Compound	Space group	Theory	Remark	Result
BaSrCa2Pt	P4/mmm	DFT-PBEsol	-	unit-cell volume 193.3 Å³; number of atoms in the cell 5
AlBO₂F₂	Pnma, No. 62	PBE0	-	conventional cell volume (24 atoms) 209.3 Å³
GaAgOS	P3m1, No. 156	DFT-PBE	-	unit cell volume (4 atoms) 69.99 Å³
BiScBa₂O₆	Fm-3m, No. 225	DFT-r2SCAN	-	cell volume V 592.1 Å³; number of atoms in the cell 40; volume per atom 14.80 Å³
TiMoWC₃	P-6, No. 174	r2SCAN+rVV10	-	cell volume (6 atoms) 62.68 Å³
WTiO4	Cmmm	MACE-MPA-0 (machine-learned potential)	doubtful: it relaxed to a cell whose proportions differ from the given one's by over 8%	unit cell volume (12 atoms) 138.8 Å³
TiW₃C₄	Amm2, No. 38	DFT-PBEsol	-	unit cell volume 164.9 Å³; number of formula units Z 2
Ge₂Ga₂Te₅	R3m, No. 160	rev-vdW-DF2	-	cell volume V (hexagonal axes) 737.6 Å³; number of atoms in the cell 27
Bi4Se3Te3	R3m	HSE06+D3	-	unit cell volume (hexagonal axes) 948.0 Å³; number of formula units Z 3
Ca2CuNiGe2	P-4m2	DFT-PBEsol	-	unit cell volume (Z = 1) 114.0 Å³; volume per atom 19.00 Å³
NbGd₂O₅	P2/c, No. 13	DFT-r2SCAN	-	unit cell volume (16 atoms) 232.6 Å³
KMnPO4	P-1	r2SCAN+U	-	unit cell volume (Z = 4) 419.2 Å³
ordered Hf₀.₇₅Zr₀.₂₅Se₂	P-1, No. 2	r2SCAN+D3(BJ)	-	unit cell volume (24 atoms) 604.8 Å³
Mo3Ag	P2/m	PET-OMAD-S (machine-learned potential)	-	cell volume V (4 atoms) 62.26 Å³
TbBr	R-3m	r2SCAN+D4	-	cell volume (hexagonal axes, 12 atoms) 369.8 Å³
ZnLiAs	P6₃mc, No. 186	DFT-PBEsol	-	unit cell volume 98.04 Å³; number of atoms in the cell 6